{"compound": "RbBiNiBr6", "space_group": "P312", "method": "HSE06", "computed min. direct gap [eV]": 3.48, "computed band gap including spin-orbit coupling [eV]": 3.27}
{"compound": "Y3ScGe2C", "space_group": "Immm", "method": "r2SCAN", "plasma frequency [eV]": 1.25, "Fermi velocity v_F (rms) [×10⁵ m/s]": 4.45, "ρ_0 × λ [×10⁻¹⁶ Ω m²]": 152, "lowest plasma frequency ω_p [eV]": 1.10, "max. plasma freq. [eV]": 1.44, "ρλ product along the best axis [×10⁻¹⁶ Ω m²]": 131}
{"compound": "CaAuIn", "space_group": "P-6m2", "method": "r2SCAN", "imaginary part of the interband dielectric function at 0.5 eV": 22, "imaginary part of the interband dielectric function at 0.75 eV": 13, "imaginary part of the interband dielectric function at 1 eV": 12, "imaginary part of the interband dielectric function at 1.25 eV": 24, "imaginary part of the interband dielectric function at 1.5 eV": 24, "imaginary part of the interband dielectric function at 2 eV": 11}
{"compound": "AgMgAsO4", "space_group": "I-4", "system": "Al on Mg's site, in equilibrium with the phases into which the crystal would decompose", "method": "r2SCAN with HSE06 band edges", "remark": "further charges may be stable", "energy of defect formation with the Fermi level at the gap centre [eV]": 0.33}
{"compound": "PdSi4P4", "space_group": "P1", "system": "at 300 K", "method": "r2SCAN", "grain-interior phonon thermal conductivity parallel to a at 100 nm grain size [W/(m·K)]": 4.8, "lattice contribution to the thermal conductivity along b within one grain of size 100 nm [W/(m·K)]": 5.1, "lattice thermal conductivity along the c axis within a single 100 nm grain [W/(m·K)]": 5.8}
{"compound": "alpha-LuAlB4", "method": "r2SCAN", "avg. Bader vol. (Lu) [Å3]": 12.3, "avg. Bader vol. (Al) [Å3]": 4.5, "avg. Bader vol. (B) [Å3]": 10.4}
{"compound": "CaSnC4N4S4", "space_group": "C2", "system": "on the lattice of CaPbC4N4S4", "method": "r2SCAN", "minimum optical phonon frequency ω_min at the Γ point (imaginary modes negative) [cm-1]": 32.29}
{"compound": "monoclinic HfO2", "system": "(Sc_{Hf}–Ti_{Hf}) defect complex", "method": "PBE0", "association energy (positive = bound) for Sc_{Hf}⁰ + Ti_{Hf}⁰ -> (Sc_{Hf}-Ti_{Hf})⁰ [eV]": 0.08, "association energy (positive = bound) for Sc_{Hf}¹⁻ + Ti_{Hf}⁰ -> (Sc_{Hf}-Ti_{Hf})¹⁻ [eV]": 0.11, "association energy (positive = bound) for Sc_{Hf}¹⁻ + Ti_{Hf}¹⁻ -> (Sc_{Hf}-Ti_{Hf})²⁻ [eV]": -0.18, "association energy (positive = bound) for Sc_{Hf}¹⁻ + Ti_{Hf}²⁻ -> (Sc_{Hf}-Ti_{Hf})³⁻ [eV]": -0.34}
{"compound": "Ca3Mg2Al", "space_group": "Cmmm", "system": "neutral Ca vacancy (next to 3 Al, 6 Ca and 5 Mg), 36-atom cell", "method": "r2SCAN", "average outward breathing displacement of the defect's nearest neighbours [Å]": -0.376, "largest atomic shift in the host crystal [Å]": 1.583}
{"compound": "CsLuFeSe3", "space_group": "P21/m", "method": "r2SCAN+rVV10", "mean atomic volume [Å³/atom]": 29.8}
{"compound": "ZrAs2Te", "space_group": "Pm", "method": "r2SCAN+rVV10 shifted to the HSE06 gap", "n_∞": 5.19, "electronic contribution to the dielectric constant": 26.9, "real part of the complex refractive index at 589 nm": 3.17, "birefringence Δn at long wavelengths": 3.114, "birefringence Δn at 589 nm": 1.497, "direct absorption edge (α = 1 μm⁻¹) [eV]": 0.74}
{"compound": "BaSnZnSb2", "space_group": "Cmc21", "method": "r2SCAN", "enthalpy of formation [eV/atom]": -0.53}
{"compound": "(011)-oriented Na2TiCl4 surface", "space_group": "Pbam", "system": "NaCl termination above Cl, from the bulk band edges", "method": "HSE06", "surface electron affinity (EA) [eV]": 1.67}
{"compound": "Sr3Te2S", "space_group": "I4/mmm", "system": "Va_{Sr}, site 2a at 0 0 0", "method": "r2SCAN+rVV10 with HSE06 band edges", "no. of unpaired e⁻ (charge -1)": 1, "no. of unpaired e⁻ (charge -2)": 0.00}
{"compound": "NbCoRu2", "space_group": "Amm2", "method": "r2SCAN", "enthalpy of formation [eV/atom]": -0.08}
{"compound": "Ba3Au2", "space_group": "R-3", "method": "r2SCAN", "μ_0M [T]": 0.010, "degree of spin polarisation at the Fermi energy [%]": 10}
{"compound": "Al2W3", "space_group": "R-3m", "method": "r2SCAN+rVV10", "computed electronic band gap [eV]": 0.00}
{"compound": "Li3Ge3P7", "space_group": "P21/m", "method": "r2SCAN", "formation energy relative to the convex hull [meV/atom]": 6, "energy of cohesion [eV/atom]": 3.41, "theoretical density [g/cm^3]": 2.96}
{"compound": "CaIn2I8", "space_group": "C2/m", "method": "r2SCAN+rVV10", "number of 5s electrons per indium atom in filled states": 1.0, "occupied In 5s band center relative to the valence band maximum [eV]": -5.80, "number of 5p electrons per indium atom in filled states": 1.6, "number of 5p electrons per iodine atom in filled states": 5.3, "occupied I 5p band center relative to the valence band maximum [eV]": -1.40}
{"compound": "Ag2CuPO4", "space_group": "P1", "method": "r2SCAN", "remark": "signs depend on the cell's orientation", "piezoelectric constant e21 [C m⁻²]": 0.43, "piezoelectric constant e22 [C m⁻²]": 0.64, "piezoelectric constant e23 [C m⁻²]": 0.65, "piezoelectric constant e24 [C m⁻²]": 0.16, "piezoelectric constant e25 [C m⁻²]": -0.47, "piezoelectric constant e26 [C m⁻²]": 0.20}
{"compound": "LaMg15", "space_group": "P-6m2", "method": "r2SCAN", "lightness in the CIE L*a*b* color space": 93, "CIELAB red-green coordinate a*": 0.00, "CIELAB b*": -1, "CIELAB chroma C*": 1}
{"compound": "Ti2Cu3Si", "space_group": "P63/mmc", "method": "r2SCAN", "mean atomic volume [Å³/atom]": 13.3}
{"compound": "Ta80Si20 metallic glass", "method": "r2SCAN", "remark": "a learned potential made the glass", "mass per unit volume [g/cm^3]": 14.3}
{"compound": "Co5RuGa6", "space_group": "Cmmm", "method": "r2SCAN", "net magnetic moment μ [μ_B/atom]": 0.00}
{"compound": "C14H15NO5", "space_group": "P1", "method": "r2SCAN+rVV10 shifted to the HSE06 gap", "refractive index at 589 nm for light polarized at 51° to a": 1.55, "n(589 nm) at 42° from c": 1.87, "refractive index at 589 nm for light polarized at 40° to a": 2.14}
{"compound": "CuSc2NpO8", "space_group": "C2/m", "method": "r2SCAN+U", "number of 5f electrons per neptunium atom in filled states": 3.5, "occupied Np 5f band center relative to the valence band maximum [eV]": -2.61, "number of 2p electrons per oxygen atom in filled states": 4.7, "occupied O 2p band center relative to the valence band maximum [eV]": -2.58}
{"compound": "HfTi2Te6", "space_group": "P-31m", "system": "+2.4% biaxial strain in the (0001) plane, other dimensions held", "method": "HSE06+D3(BJ)", "remark": "doubtful: the average over energy may be far from the value at the Fermi level itself, and can even change the other way", "density of electronic states g(E) within roughly 0.2 eV on either side of the Fermi level [states/eV per atom]": 0.199}
{"compound": "RbCaTmBr6", "space_group": "P-31c", "method": "r2SCAN+rVV10", "m_e* (∥ ab) [m_0]": 4.2, "electron effective mass m_e* along the c direction [m_0]": 8.8}
{"compound": "K6InO4", "space_group": "P63mc", "method": "r2SCAN", "principal EFG component V_zz at the In site [×10²¹ V/m²]": -0.56, "indium electric field gradient (EFG) asymmetry parameter": 0.00, "absolute value of eQV_zz/h at the indium nucleus [MHz]": 10.5, "highest NQR transition frequency for In [MHz]": 1.75}
{"compound": "Co57Cr30B13 metallic glass (at.%)", "method": "r2SCAN", "remark": "a learned potential made the glass", "harmonic heat capacity at 500 K [J/(g K)]": 0.470, "harmonic heat capacity at 600 K [J/(g K)]": 0.477}
{"compound": "NASICON-type TlTi2(PO4)3", "method": "r2SCAN", "principal EFG component V_zz at the P site [×10²¹ V/m²]": -0.71, "phosphorus electric field gradient (EFG) asymmetry parameter": 0.73}
{"compound": "Zr4WZn3", "space_group": "P4/mmm", "method": "r2SCAN", "Fermi-level density of states [per eV per atom]": 0.59}